Calculated properties

Formula, Space group, Method, Result
La2Au4Zn3In, P-4m2, r2SCAN meta-GGA, unit-cell volume (10 atoms) 215.5 Å³
CdZn2S2Se, R3m, GGA-PBEsol, "unit cell volume (hexagonal axes, Z = 3) 394.3 Å³"
MoRu7, P-6m2, r2SCAN meta-GGA, cell volume V 109.8 Å³; number of formula units Z 1
CsK2AuO2, Pnma, r2SCAN meta-GGA, unit-cell volume (Z = 4) 571.0 Å³